At the harmonic phonons (r2SCAN+U, with PBEsol+U's Born charges) level, Sr2Mn2O5 (Pbam, No. 55) shows a high-to-low edge ratio of the lowest vibrational band gap in r2SCAN with a Hubbard U correction (1 if no gap exists) of 1.03, a r2SCAN+U ZPE of 58.0 meV atom⁻¹, a vibrational contribution to the entropy at T = 298 K from r2SCAN with a Hubbard U correction of 191.7 J/(mol K) and a vibrational heat capacity C_v at 298 K from r2SCAN+U harmonic phonons of 181.8 J/(mol K).
According to harmonic phonons (r2SCAN+U, with PBEsol+U's Born charges), Fe4O5 (Cmcm, No. 63) has a high-to-low edge ratio of the lowest vibrational band gap in r2SCAN with a Hubbard U correction (1 if no gap exists) of 1, a r2SCAN+U ZPE of 59.7 meV atom⁻¹, a vibrational contribution to the entropy at T = 298 K from r2SCAN with a Hubbard U correction of 179.1 J/(mol K) and a vibrational heat capacity C_v at 298 K from r2SCAN+U harmonic phonons of 180.9 J/(mol K).
At the harmonic phonons (r2SCAN+U, with PBEsol+U's Born charges) level, MgNi4O8 (R-3m, No. 166) (element: O) shows a high-to-low edge ratio of the lowest vibrational band gap in r2SCAN with a Hubbard U correction (1 if no gap exists) of 1, a r2SCAN+U ZPE of 82.2 meV atom⁻¹, a vibrational contribution to the entropy at T = 298 K from r2SCAN with a Hubbard U correction of 172 J/(mol K), a vibrational heat capacity C_v at 298 K from r2SCAN+U harmonic phonons of 221 J/(mol K), a r2SCAN+U oxygen phonon band center of 508 cm-1 and a mean force constant of the oxygen sublattice at the r²SCAN+U level of 258 N/m.
At the harmonic phonons (r2SCAN+U, with PBEsol+U's Born charges) level, ZnNiSi2O6 (C2/c, No. 15) shows a high-to-low edge ratio of the lowest vibrational band gap in r2SCAN with a Hubbard U correction (1 if no gap exists) of 1.04, a r2SCAN+U ZPE of 87.5 meV atom⁻¹, a vibrational contribution to the entropy at T = 298 K from r2SCAN with a Hubbard U correction of 158 J/(mol K) and a vibrational heat capacity C_v at 298 K from r2SCAN+U harmonic phonons of 166 J/(mol K).
According to harmonic phonons (r2SCAN+U, with PBEsol+U's Born charges), PbV4O9 (P4/n, No. 85) has a high-to-low edge ratio of the lowest vibrational band gap in r2SCAN with a Hubbard U correction (1 if no gap exists) of 1.39, a r2SCAN+U ZPE of 71.6 meV atom⁻¹, a vibrational contribution to the entropy at T = 298 K from r2SCAN with a Hubbard U correction of 281 J/(mol K) and a vibrational heat capacity C_v at 298 K from r2SCAN+U harmonic phonons of 259 J/(mol K).